First-principles data

When Al3Ni2PtTh3 (space group P-62m, no. 189) is calculated with r2SCAN, the net moment is 0.00 μB/formula unit. When AlCo (space group R-3m, no. 166) is calculated with LDA, the net moment is 0.49 μB/formula unit. We ran r²SCAN+U on Br6K2NpTl (space group P2_1/c, no. 14) and found that its net moment is 4.0 μB/formula unit. We ran r2SCAN on Al4Co2Fe (space group I4/mmm, no. 139) and found that its net moment is 0.22 μB/formula unit. When GdNiO3 (space group R-3c, no. 167) is calculated with PBEsol, the net moment is 7.28 μB/formula unit. When Ce2P6PaTh3 (space group C2/m, no. 12) is calculated with r2SCAN, the net moment is 0.00 μB/formula unit. We ran PBEsol on B2 CoFe (space group Pm-3m, no. 221) and found that its net moment is 4.58 μB/formula unit. When FeIrPt6 (space group I4/mmm, no. 139) is calculated with r2SCAN (remark: other calculations of this phase find no net moment), the net moment is 4.98 μB/formula unit. When AlCs2GaS4 (space group C2, no. 5) is calculated with PBE, the net moment is 0.00 μB/formula unit. When hexagonal GeMnNi is calculated with PBE (remark: other calculations of this phase find no net moment), the net moment is 2.89 μB/formula unit. When CoPReTc (space group I-4, no. 82) is calculated with r2SCAN (remark: the magnetic order is undecided), the net moment is 0.00 μB/formula unit. When S4Sc2Zn thiospinel is calculated with r²SCAN+rVV10, the net moment is 0.00 μB/formula unit. When LaO4SrV (space group Cmmm, no. 65) is calculated with OFR2 (remark: another spin order may be lower), the net moment is 2.00 μB/formula unit. When YBi3O6 (space group P2/c) is calculated with r²SCAN+U, the net moment is 0.00 μB/formula unit. When AlFeN2O8 (space group C2, no. 5) is calculated with SCAN (remark: another spin order may be lower), the net moment is 5.00 μB/formula unit. We ran r²SCAN+rVV10 on Cu2Ga2Se3S (space group C2) and found that its net moment is 0.00 μB/formula unit.